Computed values

Ni3Sb in I4/mmm
functional: PBEsol+DMFT
linear specific heat coefficient γ: 5.628 mJ/(mol K²)

AuSc3O6 in P-1
functional: r²SCAN
S_vib at 50 K: 8 J/(mol K)
S_vib at 100 K: 37 J/(mol K)
S_vib at 200 K: 112 J/(mol K)
S_vib at 298 K: 180 J/(mol K)
S_vib at 600 K: 330 J/(mol K)
S_vib at 1000 K: 451 J/(mol K)